| Formula | Space group | System | Theory | Remark | Formation energy [eV atom⁻¹] |
|---|---|---|---|---|---|
| Ca1.5Sr0.5N | R-3m, No. 166 | configurationally random alloy | r2SCAN+rVV10 | - | -0.9 |
| Mn6Co6Ga3Ge | R-3m, No. 166 | - | r2SCAN | - | -0.2 |
| MgCdSe2 | Pna21, No. 33 | - | HSEsol | - | -1.1 |
| CePt2 | Fd-3m, No. 227 | - | r2SCANh | - | -1.3 |
| MoNi2Rh2 | C2/m, No. 12 | - | r2SCAN | - | -0.1 |
| Al2In | C2/m, No. 12 | - | optPBE-vdW | - | 0.2 |
| NiPt3 | P4/nmm | - | PBEsol | - | 0.0 |
| Ta3BGa | P4/mbm | random alloy | r2SCAN | - | -0.4 |
| Zr2CoGe | P21/m, No. 11 | - | vdW-DF-cx | doubtful: it includes the strain energy of another functional's geometry | -0.6 |
| Ti3Hf3C4 | P3m1, No. 156 | - | LDA | doubtful: it includes the strain energy of another functional's geometry | -0.7 |
| HfTiCu | I4mm, No. 107 | - | PET-OMat-S (machine-learned potential) | - | -0.1 |
| TiGe5 | Pmma, No. 51 | - | r2SCAN | - | -0.1 |
| C12H8Cl2N2 | P21/c, No. 14 | - | r2SCAN+rVV10 | - | 0.0 |
| Sr2Au2Ga | C2/m, No. 12 | - | r2SCAN | - | -0.7 |
| LaZr2N3 | I4/mmm | - | PBEsol | - | -1.6 |
| YAu4In | Cmmm, No. 65 | - | r2SCAN | - | -0.5 |
| HfZrAl | Amm2 | 1 + 1 superlattice | PET-MAD-S 1.6 (machine-learned potential) | - | -0.3 |
| PdPt3B2 | Pm, No. 6 | - | r2SCAN | - | -0.3 |
| Ta3Ge2Si4 | C222, No. 21 | - | r2SCAN | - | -0.4 |
| V6N | P-31m, No. 162 | - | r2SCAN+rVV10 | doubtful: it includes the strain energy of another functional's geometry | -0.3 |
| CsTa16C8P4Se8 | P-6m2 | - | r2SCAN | - | -0.9 |
| Cs2TlSbBr6 | P21/c, No. 14 | - | r2SCAN+rVV10 | - | -1.3 |
| Zr2CdN | Cmcm, No. 63 | - | OFR2 | - | -1.1 |
| SrZn7O8 | P3m1, No. 156 | - | r2SCAN+rVV10 | doubtful: it includes the strain energy of another functional's geometry | -1.8 |